Simulation summary

Task: estimate the mBEEF result for ScFe2Pt9 in P4/mmm (remark: not the ground state).
Answer: N(E) within ~0.4 eV of EF 0.721 states/eV per atom, spin polarization near EF -8.88 % and largest atomic spin magnetic moment 3.585 Bohr magnetons

Task: estimate the HSE06 with spin–orbit coupling result for positive charge carriers (holes) in BeCdSn2P4 in I-4.
Answer: maximum S²σ/τ at 300 K 11 ×10¹⁰ W/(m K² s), maximum S²σ/τ at 600 K 38 ×10¹⁰ W/(m K² s) and maximum S²σ/τ at 900 K 72 ×10¹⁰ W/(m K² s)

Task: estimate the r²SCAN result for Y4CuSe3 in Cmmm.
Answer: Fermi-level DOS projected onto Y 4d orbitals (per eV per Y atom) 0.93, Fermi-level DOS projected onto Cu 3d orbitals (per eV per Cu atom) 0.081 and Fermi-level DOS projected onto Se 4p orbitals (per eV per Se atom) 0.10

Task: estimate the r²SCAN+U result for HoCrTeO6 in P-31c (at T = 600 K).
Answer: a-axis lattice thermal conductivity of a single 100 nm grain 4.6 W/m-K, b-axis lattice thermal conductivity of a single 100 nm grain 4.6 W/m-K and c-axis lattice thermal conductivity of a single 100 nm grain 3.7 W/m-K

Q: What does MS-B86bl give for Ta substituting for Sc in ScAlGe in P4/nmm (1 in 8) (remark: doubtful: it includes the strain energy of another functional's geometry)?
A: The ΔE_sub is 1.25 eV.

Task: estimate the r²SCAN+rVV10 result for BaCa2PbCl8 in P2/m.
Answer: splitting of the top two valence bands 0.59 eV

Task: estimate the r²SCAN result for YRuSi3 in I4mm.
Answer: average net Bader charge per Y atom 1.74 e, average net Bader charge per Ru atom -1.77 e and average net Bader charge per Si atom 0.01 e

Q: What does r²SCAN give for Sc2MgZr in P4/mmm?
A: The heat of formation is -0.03 eV/atom.

Q: What does r²SCAN give for EuNiAl4Si2 in P4/mmm?
A: The reflectance (λ = 450 nm) is 53 %, the reflectance (λ = 550 nm) is 52 %, the reflectance (λ = 633 nm) is 51 % and the reflectance (λ = 650 nm) is 51 %.

Q: What does r²SCAN+U+rVV10 give for MnMoTeO6 in P21212?
A: The number of electrons in occupied 3d states per Mn atom is 5.1, the VBM-referenced center of mass of the occupied Mn 3d partial DOS is -1.93 eV, the number of electrons in occupied 4d states per Mo atom is 3.4, the VBM-referenced center of mass of the occupied Mo 4d partial DOS is -4.92 eV, the number of electrons in occupied 5s states per Te atom is 1.4 and the VBM-referenced center of mass of the occupied Te 5s partial DOS is -8.58 eV.

Q: What does BEEF-vdW give for Na2AgAsSe4 in I-4 (remark: without LO-TO splitting)?
A: The top zone-centre optical mode is 262 cm-1.

Q: What does r²SCAN+rVV10 give for HgIn4Te3 in P2/c?
A: The Fermi-level density of states g(EF) in the presence of SOC is 0.31 per eV per atom.

Q: What does r²SCAN give for CuAg14In in Amm2?
A: The mean Cu Bader volume is 14.3 Å³, the mean Ag Bader volume is 17.4 Å³ and the mean In Bader volume is 17.8 Å³.

Task: estimate the r²SCAN+U result for a neutral missing Zn atom in ZnV2O4 in I4_1/a (under zinc-rich conditions).
Answer: ΔM_net 0.0 Bohr magnetons

Q: What does MACE-MPA-0 (machine-learned potential) give for Au2GaSn2 in Cmc2_1 (-1.2% strain applied along the [010] axis)?
A: The strain energy Es is 0.381 meV per atom and the uniaxial stress σ (positive in tension) is -0.401 GPa.

Task: estimate the r²SCAN result for YCo2Al in Pmma.
Answer: (ρλ)_max (worst transport axis) 38.7 ×10⁻¹⁶ Ω m² and current spin polarisation P 41 %

Q: What does r²SCAN give for CrPt2Au in P4/mmm?
A: The reflectance (λ = 450 nm) is 66 %, the reflectance (λ = 550 nm) is 64 %, the reflectance (λ = 633 nm) is 60 % and the reflectance (λ = 650 nm) is 59 %.

Task: estimate the r²SCAN+rVV10 shifted to the HSE06 gap result for CsIBr2 in R-3m.
Answer: refractive index at 589 nm (E ⊥ c) 1.51 and refractive index for 589 nm light polarised parallel to the c-axis 2.26

Q: What does r²SCAN+rVV10 shifted to the HSE06 gap give for C7H6N2S in P2_1/m?
A: The long-wavelength limit of the optical refractive index n∞ is 1.92, the high-frequency dielectric constant ε∞ is 3.68, the real refractive index (589 nm) is 2.00, the birefringence in the long-wavelength limit is 0.672, the birefringence at 589 nm is 0.797 and the Abbe number Vd is 15.

Q: What does r²SCAN give for RbNaHgF6 in P312 (remark: doubtful: a missing or small moment may come from starting with too little spin, or none)?
A: The lowest q = 0 optical phonon frequency ν_opt (minus sign if imaginary) is -108.1 cm-1.

Task: estimate the HSE06 with spin–orbit coupling result for positive charge carriers (holes) in Rb2SrCr2O8 in R-3m.
Answer: Seebeck coefficient at 900 K and a carrier concentration of 1e+18 cm⁻³ 829 μV/K, Seebeck coefficient at 900 K and a carrier concentration of 1e+19 cm⁻³ 631 μV/K, Seebeck coefficient at 900 K and a carrier concentration of 1e+20 cm⁻³ 433 μV/K and Seebeck coefficient at 900 K and a carrier concentration of 1e+21 cm⁻³ 239 μV/K

Task: estimate the OFR2 result for Sn substituting for Ga in V3GaC2 in P63/mmc (1 in 8).
Answer: N(E) within ~0.4 eV of EF 0.582 states/eV per atom

Q: What does r²SCAN+U+rVV10 give for RbCdNiCl6 in C2?
A: The electric field gradient Vzz at Ni is -1.71 ×10²¹ V/m², the Ni quadrupolar asymmetry parameter ηQ is 0.11, the abs(CQ) for Ni is 6.71 MHz and the maximum nickel nuclear quadrupole resonance (NQR) frequency is 3.36 MHz.

Q: What does r²SCAN give for Y2Ni2Pd in Immm?
A: The imaginary part of the interband dielectric function at 0.5 eV is 53, the imaginary part of the interband dielectric function at 0.75 eV is 35, the imaginary part of the interband dielectric function at 1 eV is 32, the imaginary part of the interband dielectric function at 1.25 eV is 31, the imaginary part of the interband dielectric function at 1.5 eV is 20 and the imaginary part of the interband dielectric function at 2 eV is 21.

Task: estimate the r²SCAN+U result for vanadium(IV) carbonate in P2_1/c.
Answer: Curie temperature 17 K, TMF 22 K, Curie-Weiss temperature θCW 22 K, bandwidth of the spin-wave dispersion 18 meV, spin-wave stiffness 47 meV Å² and exchange constant A 0.19 pJ/m

Task: estimate the HSE result for a defect pair of F substituting for O and Hf substituting for Ga in beta-gallium oxide.
Answer: defect magnetic moment μ in the q = +2 state 0 Bohr magnetons

Q: What does r²SCAN with spin–orbit coupling give for silver sulfide in P2_12_12_1 (remark: The undoped crystal's own electrons and holes change the coefficient by 10 μV/K or more up to 10²⁰ per cm³ at 300 K, up to 10²⁰ at 600 K and up to 10²⁰ at 900 K, and the second set's often at heavier doping and lower temperature too. Those values, of which some even have their sign reversed, hang on the overlap, and on giving electrons and holes the same relaxation time. r2SCAN can close a real gap. HSE06 gives these bands a gap of 0.11 eV)?
A: The undoped a-axis Seebeck coefficient at 300 K is -7 μV/K, the undoped a-axis Seebeck coefficient at 600 K is -12 μV/K, the undoped a-axis Seebeck coefficient at 900 K is -24 μV/K, the undoped b-axis Seebeck coefficient at 300 K is -105 μV/K, the undoped b-axis Seebeck coefficient at 600 K is -97 μV/K and the undoped b-axis Seebeck coefficient at 900 K is -88 μV/K.

Q: What does r²SCAN+rVV10 give for the interface between Tl (0001) and CrB-type VB (111)?
A: The ideal work of separation (W_sep) is 1.58 J/m^2, the work of adhesion (capped at twice the metal surface energy) is 0.94 J/m^2, the θc is 0 ° and the interfacial distance is 2.26 angstrom.

Q: What does r²SCAN with HSE06 band edges give for Y substituting for Sr in monazite-type strontium selenate (chemical potentials set by the host's decomposition products)?
A: The defect formation energy at mid-gap is 0.60 eV.

Task: estimate the r²SCAN+rVV10 with HSE06 band edges result for Si substituting for Al in ordered Ga0.25Al0.75Sb in P-43m (growth conditions most conducive to defect formation).
Answer: defect formation energy at mid-gap 0.62 eV

Q: What does r²SCAN give for Ba5Tc6O18 in P-6m2?
A: The largest local moment is 1.39 Bohr magnetons, the saturation magnetisation μ_0M_s is 0.00 T and the absolute DOS spin polarization at EF is 0.00 %.

Q: What does r²SCAN give for V3S4 in C2/m?
A: The abs. cross section per particle volume (small sphere in water, 400–700 nm) is 11 μm²/μm³ and the abs. cross section per particle volume (small sphere in water, 700–1350 nm) is 4.6 μm²/μm³.